NdSe(100)/V2O5(001) junction by r2SCAN+rVV10 => minimum interfacial distance 2.24 Å, potential step due to the interface dipole -4.72 eV
NbP(001)/LiZn(100) junction by r2SCAN+rVV10 => minimum interfacial distance 2.48 Å
Pm-3m LuMg(100) on Fm-3m BaO(100) by r2SCAN+rVV10 => minimum interfacial distance 2.03 Å, potential step due to the interface dipole 2.44 eV
Lu(10-10)/ZnSnAs2(101) junction by r2SCAN+rVV10 => minimum interfacial distance 2.69 Å, potential step due to the interface dipole -0.894 eV
P6422 TaSi2(10-11) on I-4 ZnGa2S4(100) by r2SCAN+rVV10 => minimum interfacial distance 2.27 Å, potential step due to the interface dipole -1.09 eV
CoSi2(110)/Ba2TiO4(10-1) junction by r2SCAN+rVV10 => minimum interfacial distance 1.70 Å, potential step due to the interface dipole 2.64 eV
CoGe(001)/Nb2Se9(001) junction by r2SCAN+rVV10 => minimum interfacial distance 2.28 Å
Im-3m Cs(110) on P63mc AlN(11-20) by r2SCAN+rVV10 => minimum interfacial distance 3.08 Å, potential step due to the interface dipole -0.701 eV
Ta2C(0001)/RbHoO2(0001) junction by r2SCAN+rVV10 => minimum interfacial distance 3.99 Å, potential step due to the interface dipole 3.63 eV
P6422 TaSi2(0001) on R-3 MgPSe3(0001) by r2SCAN+rVV10 => minimum interfacial distance 2.43 Å, potential step due to the interface dipole -0.18 eV
Fe2B(001)/ZnSiN2(010) junction by r2SCAN+rVV10 => minimum interfacial distance 1.45 Å, potential step due to the interface dipole 1.29 eV
cubic NbN(100)/RbLaO2(0001) junction by r2SCAN+rVV10 => minimum interfacial distance 3.43 Å, potential step due to the interface dipole 1.47 eV
Tc(10-11)/Rh2O3(100) junction by r2SCAN+rVV10 => minimum interfacial distance 2.04 Å, potential step due to the interface dipole 0.48 eV
P63/mmc Ru(10-10) on Fd-3m Si(100) by r2SCAN+rVV10 => minimum interfacial distance 2.31 Å, potential step due to the interface dipole 0.27 eV
HfO2(001) (Pbca)/SiO2(110) (I-42d) junction by r2SCAN+rVV10 => minimum interfacial distance 1.65 Å
Pm-3m TmAu(100) on Im-3 IrP3(100) by r2SCAN+rVV10 => minimum interfacial distance 2.58 Å, potential step due to the interface dipole -1.92 eV
Fm-3m Rh(100) on Fm-3m PbSe(100) by r2SCAN+rVV10 => minimum interfacial distance 2.39 Å
R-3m NaHF2(01-12) on Fd-3m Si(111) by r2SCAN+rVV10 => minimum interfacial distance 1.49 Å
Cr3C2(001)/tetragonal GeO2(100) junction, coincidence cell 3 by r2SCAN+rVV10 => minimum interfacial distance 1.64 Å, potential step due to the interface dipole -1.19 eV
Sc2C(01-11)/YScO3(100) junction by r2SCAN+rVV10 => minimum interfacial distance 1.97 Å, potential step due to the interface dipole 0.412 eV
P4/mmm CoPt(100) on Cc Cu2SiSe3(010) by r2SCAN+rVV10 => minimum interfacial distance 2.40 Å, potential step due to the interface dipole -0.0862 eV
GaSb(110)/Cu2O(110) junction by r2SCAN+rVV10 => minimum interfacial distance 1.98 Å
Fm-3m ZrN(100) on Pnma NaMgF3(101) by r2SCAN+rVV10 => minimum interfacial distance 2.29 Å, potential step due to the interface dipole 0.06 eV
P4/mbm Ta3B2(110) on P41212 SiO2(101) by r2SCAN+rVV10 => minimum interfacial distance 2.15 Å, potential step due to the interface dipole -1.38 eV
Mo3Te4(01-12)/trigonal La2O3(0001) junction by r2SCAN+rVV10 => minimum interfacial distance 1.96 Å, potential step due to the interface dipole 0.88 eV
Fm-3m TiN(100) on F-43m TiCoSb(100) by r2SCAN+rVV10 => minimum interfacial distance 1.84 Å, potential step due to the interface dipole -0.876 eV
MgGeP2(001)/cubic CdS(100) junction by r2SCAN+rVV10 => minimum interfacial distance 2.35 Å
Ti2AlN(10-10)/tetragonal GeO2(100) junction by r2SCAN+rVV10 => minimum interfacial distance 1.78 Å, potential step due to the interface dipole -1.62 eV
Pm-3n W(110) on Pnma Sr3GeO(100) by r2SCAN+rVV10 => minimum interfacial distance 2.13 Å, potential step due to the interface dipole 3.07 eV
Mn2Au(001)/SiC(110) (F-43m) junction by r2SCAN+rVV10 => minimum interfacial distance 1.98 Å, potential step due to the interface dipole -1.22 eV
C2/c Cu6Sn5(100) on Fm-3m Li2Se(110) by r2SCAN+rVV10 => minimum interfacial distance 2.43 Å, potential step due to the interface dipole 0.77 eV
P4/mmm TaRu(111) on P-3m1 CaMg2As2(10-11) by r2SCAN+rVV10 => minimum interfacial distance 2.61 Å, potential step due to the interface dipole 1.61 eV